Simulation summary

Ba2La2Co4O11 (Pmmm, #47) / r²SCAN+U / unit cell volume (19 atoms): 242.4 Å³ / volume per atom: 12.76 Å³